First-principles data

## BaRh2Ge4S6 (Pbca), germanium vacancy defect (VGe), site 8c at 0.08 0.62 0.92
r2SCAN with HSE06 band edges results
remark: further charges may be stable
emission width at 300 K (hole capture at charge -2): 0.24 eV